First-principles data

r2SCAN+rVV10 gives LaPd3Se4 (space group Pm-3n) a redness minus yellowness (a* − b*) of -4.8.